- Ti(0001)/4H-SiC(0001) contact with B substituted for Si at the interface, 3.05×10¹⁴ atoms/cm²: r2SCAN (remark: a lone dopant may differ; an idealized interface; this method failed its lab check on Si and Ge) change in n-type Schottky barrier height (doped − undoped) 0.06 eV
- CoSi2(001)/Si(001) interface (sevenfold) with interstitial O, 1.69×10¹⁴ atoms/cm²: HSE06 (remark: another sort of site lies lower; a lone dopant may differ; an idealized interface; the same calculation in r2SCAN failed its lab check) change in n-type Schottky barrier height (doped − undoped) 0.04 eV
- Sn substituting for Si at the NiSi(100)/Si(111) interface, 0.65×10¹⁴ atoms/cm²: r2SCAN (remark: an idealized interface; this method failed its lab check) change in n-type Schottky barrier height (doped − undoped) -0.02 eV
- Sc_Co at the CoSi2(001)/Si(001) interface with 0.5 ML Co, 0.84×10¹⁴ atoms/cm²: r2SCAN (remark: another sort of site lies lower; an idealized interface; this method failed its lab check) change in n-type Schottky barrier height (doped − undoped) -0.25 eV
- NiSi(001)/Si(001) interface with W substituted for Ni, 1.12×10¹⁴ atoms/cm²: HSE06 (remark: a lone dopant may differ; an idealized interface; the same calculation in r2SCAN failed its lab check) change in n-type Schottky barrier height (doped − undoped) -0.09 eV